Calculated properties

| formula | space group | method | remark | result | observed |
|---|---|---|---|---|---|
| VCs2F6 | Cmcm | HSE06 | - | computed smallest direct gap 3.41 eV | - |
| Na2B8O13 | P21/c | AM05 | - | computed smallest direct gap 5.49 eV | - |
| ordered Hg0.8Cd0.2Te | P3m1 | HSE06 | - | computed smallest direct gap 0.18 eV; computed band gap including spin-orbit coupling 0.00 eV | Hg0.8Cd0.2Te (alloy, F-43m): band gap 0.16 eV (298 K, optical absorption) |
| Ra2LaWO6 | R-3m | HSE06 | - | computed smallest direct gap 1.21 eV | - |
| C2H2ClN3 | Pca2_1 | HSE06 | - | computed smallest direct gap 6.07 eV; computed band gap including spin-orbit coupling 6.00 eV | - |
| TiBaOF4 | Cc | r2SCANh | - | computed smallest direct gap 5.71 eV; computed band gap including spin-orbit coupling 5.70 eV; calculated density 4.45 g cm⁻³; E_hull (compound itself excluded from the hull) 56 meV per atom | - |
| YbNdSe3 | Cmcm | HSE06 | 4f levels left out | computed smallest direct gap 1.16 eV | - |
| C13H9Cl2N5O2S | P-1 | HSE06 | - | computed smallest direct gap 4.56 eV; computed band gap including spin-orbit coupling 4.52 eV | - |
| CuPbRbF6 | Imma | HSE06 | - | computed smallest direct gap 1.53 eV; computed band gap including spin-orbit coupling 1.52 eV | - |
| Fe2Sr2OSe2F2 | I4/mmm | HSE06 | - | computed smallest direct gap 3.09 eV | - |
| CdBi2O6 | P-31m | HSE06 | - | computed smallest direct gap 1.61 eV | - |
| HfTl2Br5Cl | I4mm | HSE06 | - | computed smallest direct gap 4.09 eV; computed band gap including spin-orbit coupling 3.93 eV; computed minimum vertical band gap in the presence of SOC 3.95 eV | - |